Calculated properties

Calculations on YSc2Au3Sb4 [I-42d, No. 122] (temperature: 300) with Boltzmann equation in r2SCAN+rVV10 yield a directionally averaged lattice thermal conductivity κL at 300 K from the r2SCAN phonon BTE of 1.03 W/(m K), a 300 K lattice thermal conductivity (LTC) in the lowest-κ direction from r2SCAN Boltzmann transport calculations of 1.01 W/(m K), an anisotropy factor κ_lat(max)/κ_lat(min) at T = 300 K from the BTE with the r2SCAN meta-GGA of 1.04, a mean relative phonon linewidth at 300 K (BTE, r2SCAN) of 2.20 % and a fraction of the phonon thermal conductivity carried by interband tunneling at 300 K (r2SCAN BTE) of 15.00 %.
With Boltzmann equation in r2SCAN, we obtain for Pt2TiO6 [P42/mnm, No. 136] (temperature: 300) a directionally averaged lattice thermal conductivity κL at 300 K from the r2SCAN phonon BTE of 27.56 W/(m K), a 300 K lattice thermal conductivity (LTC) in the lowest-κ direction from r2SCAN Boltzmann transport calculations of 24.94 W/(m K), an anisotropy factor κ_lat(max)/κ_lat(min) at T = 300 K from the BTE with the r2SCAN meta-GGA of 1.31, a mean relative phonon linewidth at 300 K (BTE, r2SCAN) of 0.82 % and a fraction of the phonon thermal conductivity carried by interband tunneling at 300 K (r2SCAN BTE) of 1.38 %.